DFT (r2SCAN) predicts that AlIn2Sb3(001) surface in I-4m2, No. 119 has a surface energy of 0.62 J/m².
Experimentally, GaP (F-43m) has a surface energy of 2.6 J/m² (single crystal, (100) face, indentation bend fracture). DFT (r2SCAN) predicts that the (21-30) surface of wurtzite GaP in P63mc has a surface energy of 0.81 J/m².
DFT (r2SCAN) predicts that Rh4YGe2(101) surface in Pnma, No. 62 has a surface energy of 1.74 J/m².
r²SCAN+rVV10 gives Y5LaSb6(10-1) surface in C2/m, No. 12 (Y5LaSb6 termination above Y5LaSb6) a surface energy of 0.72 J/m².
DFT (r2SCAN) predicts that the (001) surface of NiAsO2 in P2/c (ending in O over NiAs) has a surface energy of 0.79 J/m².
MS0 predicts that the (100) surface of ZrCoGe in P4/nmm (3.8 Å film) (remark: doubtful: it includes the strain energy of another functional's geometry) has a surface energy of 2.24 J/m².
DFT (r2SCAN) predicts that magnesium tetraphosphide(010) surface in P2_1/c, No. 14 (P termination above P) has a surface energy of 0.89 J/m².
DFT (r2SCAN) gives Cr3GeC(130) surface in Cmcm, No. 63 a surface energy of 1.51 J/m².
hybrid DFT (HSE06) predicts that HfYN2(11-20) surface in R-3m, No. 166 (9.8 Å film) (remark: doubtful: it includes the strain energy of another functional's geometry) has a surface energy of 2.66 J/m².
r²SCAN+rVV10 gives TlSe-type thallium indium ditelluride(321) surface a surface energy of 0.38 J/m².
DFT (r2SCAN) gives the (001) surface of Pt2Zn in P2/m a surface energy of 1.52 J/m².
hybrid DFT (HSE06) predicts that MgCaGe(100) surface in Pnma, No. 62 (7.4 Å film) has a surface energy of 0.87 J/m².